First-principles data

With PBEsol, we obtain for BaSrMgAs2 (Cmc21) a unit cell volume of 592.0 Å³, a number of atoms in the cell of 20 and a volume per atom of 29.60 Å³. Calculations on ordered Si$_{0.5}$Sn$_{0.5}$ (P$\bar{6}$m2) with GFN1-xTB (tight binding) yield a unit cell volume of 109.1 Å³ and a number of atoms in the cell of 4. With PBEsol, we obtain for KNaMnH6 (F-43m) a cell volume V (Z = 4) of 459.3 Å³. With LDA, we obtain for zinc-blende InP (F-43m) a unit cell volume of 201.0 Å³, a number of atoms in the cell of 8 and a volume per atom of 25.12 Å³. With r2SCAN, we obtain for Pt$_4$AgBi (F$\bar{4}$3m) a unit cell volume of 435.6 Å³ and a number of formula units Z of 4. Calculations on YAl5N6 (P2/m) with PBEsol yield a cell volume (Z = 1) of 112.4 Å³. Calculations on Cs$_2$ZnSn$_3$Se$_8$ (P2$_1$2$_1$2$_1$) with r2SCAN+D3 yield a unit cell volume of 1830 Å³, a number of formula units Z of 4 and a volume per atom of 32.68 Å³. Calculations on SrSnSO$_6$ (P312) with PET-OMat-S (machine-learned potential) yield a cell volume of 119.2 Å³ and a number of formula units Z of 1. With SevenNet-0 (machine-learned potential), we obtain for AgZn (R$\bar{3}$m) a unit-cell volume (hexagonal axes) of 99.38 Å³, a number of formula units Z of 3 and a volume per atom of 16.56 Å³. Calculations on HfTiSnO$_6$ (P4$_2$nm) with r2SCAN yield a volume of the conventional unit cell of 210.4 Å³ and a number of formula units Z of 2. With r2SCAN, we obtain for Ga$_3$PAs$_2$ (C2) a cell volume (24 atoms) of 524.6 Å³. Calculations on HgSnSTe (P4/mmm) with PBE yield a volume of the unit cell (Z = 1) of 109.1 Å³ and a volume per atom of 27.27 Å³. Calculations on monoclinic silver carbonate with HSE06 yield a volume of the unit cell (12 atoms) of 164.5 Å³ and a volume per atom of 13.71 Å³. With r2SCAN, we obtain for plattnerite (lead dioxide) a unit cell volume of 84.60 Å³ and a number of formula units Z of 2. With r2SCAN+rVV10, we obtain for K$_8$I$_4$BrCl$_3$ (R$\bar{3}$m) a unit cell volume (hexagonal axes) of 1771 Å³ and a number of formula units Z of 3. With r2SCAN, we obtain for Fe$_3$Cu$_5$ (C2/m) a unit-cell volume of 186.6 Å³ and a number of formula units Z of 2. With SevenNet-0 (machine-learned potential), we obtain for MoNbNi (Ima2) a conventional cell volume of 179.8 Å³ and a number of formula units Z of 4. Calculations on silica (Fd$\bar{3}$m) with rigid-ion Morse (force field) yield a cell volume of 408.3 Å³ and a number of formula units Z of 8. With r2SCAN, we obtain for LaY$_2$ScIn$_4$ (R$\bar{3}$m) a volume of the unit cell (hexagonal axes) of 640.6 Å³ and a number of formula units Z of 3. Calculations on rock-salt TiN (Fm-3m) with LAK yield a volume of the conventional unit cell of 78.05 Å³, a number of formula units Z of 4 and a volume per atom of 9.757 Å³. With r2SCAN+rVV10, we obtain for Li$_4$RuH$_6$ (P4/mnc) a unit cell volume (22 atoms) of 201.7 Å³. Calculations on PdAuIn$_2$ (Fm$\bar{3}$m) with OFR2 yield a cell volume of 293.6 Å³, a number of atoms in the cell of 16 and a volume per atom of 18.35 Å³. With r2SCAN, we obtain for CsNa2VO4 (I-42m) a unit cell volume of 267.2 Å³, a number of formula units Z of 2 and a volume per atom of 16.70 Å³. With r2SCAN, we obtain for Ni$_4$Sn$_3$Sb$_9$ (Cm) a cell volume of 764.8 Å³ and a number of formula units Z of 2.